Calculated properties

With PBEsol, we obtain for orthorhombic Sn₂F₃Br in #63 (keeping the Sn₂F₃I lattice) a lowest ω_opt(Γ) (< 0 if imaginary) of -36.72 cm⁻¹, an average electronic part of the relative permittivity of 4.286 and a static refractive index n(0) averaged over directions of 2.070.